Computed values

crystal; space group; theory; remark; result
Sm6WMo5O18; No. 4; r2SCAN+U; 4f moments left out; total spin moment 0.00 μB/formula unit
BaW6O18; No. 183; r2SCAN+U; -; net moment per formula unit 0.57 μB
Sb10F29; No. 8; r2SCAN+rVV10; -; net magnetic moment 0.00 μB/formula unit
Ta3CoAl2C; No. 227; r²SCAN; -; net moment per formula unit 0.00 μB
MnSnF4; No. 109; PBE+U; -; magnetic moment per formula unit 0.00 μB
Cu3V4O12; No. 204; r²SCAN; -; net moment per formula unit 1.00 μB
Cr2Cu2C; No. 123; LDA; "not the ground state; doubtful"; magnetic moment per formula unit 1.99 μB
Mn2Zr3S8; No. 12; HSE06; other calculations of this phase find no net moment; total spin moment 10.00 μB/formula unit
ZrTiVO6; No. 14; r2SCAN+U; the magnetic order is undecided; net moment 1.00 μB/formula unit
beta-HgO2; -; HSE06; -; magnetic moment per formula unit 0.00 μB
TlCl3; No. 139; r2SCAN+rVV10; -; total magnetic moment 0.00 μB/formula unit
SmAgGe; No. 186; PBE; 4f moments left out; total magnetic moment 0.00 μB per formula unit
BaPtAs2; Cmcm; r2SCAN+rVV10; -; total spin moment 0.00 μB/formula unit
Ba2GdInSe5; No. 36; PBEsol; in its own antiferromagnetic order; total magnetic moment 0.00 μB per formula unit
NiAgCu3; No. 160; TASK; -; total magnetic moment per formula unit 0.48 μB
Pm2YSi2; No. 127; r²SCAN; "4f moments left out; the magnetic order is undecided"; net moment 0.61 μB per formula unit
Sc4Pt12B; No. 229; r²SCAN; -; net magnetic moment per formula unit 0.00 μB
K4La3CeS8; R-3m; r2SCAN+rVV10; -; net moment per formula unit 1.00 μB
NaAu2Zn3; No. 191; r²SCAN; -; magnetic moment 0.00 μB/formula unit
Sb2Se3; C2/m; HSE06+D3; -; magnetic moment 0.00 μB per formula unit
NbV3Se8; No. 44; rVV10; another spin order may be lower; magnetic moment 3.65 μB/formula unit
defect chalcopyrite CdGa2Te4; -; rev-vdW-DF2; -; magnetic moment 0.00 μB per formula unit
Mg4Zr5; No. 139; r²SCAN; -; net magnetic moment 0.00 μB/formula unit
Ca2TmInSe5; No. 36; r2SCAN+rVV10; 4f moments left out; total magnetic moment 0.00 μB per formula unit
NdCo2Ge2; I4/mmm; PBE; 4f moments left out; magnetic moment per formula unit 0.00 μB
β-TaON; -; r²SCAN; -; magnetic moment 0.00 μB/formula unit
BiInO2F2; No. 57; r2SCAN+rVV10; -; net magnetic moment 0.00 μB/formula unit
LiHgVO4; No. 1; r²SCAN; -; magnetic moment 0.00 μB per formula unit
TiAlO3; No. 148; mBEEF; other calculations of this phase find no net moment; total magnetic moment 1.0 μB/formula unit
Eu4Pt; No. 10; PBEsol; another spin order may be lower; magnetic moment 28.82 μB per formula unit
KNa2BaFeTi3Si4O18; P1; r2SCAN+U; -; net moment per formula unit 0.00 μB
CsIrGa4Ge2; No. 123; r2SCAN+rVV10; -; net magnetic moment 0.00 μB/formula unit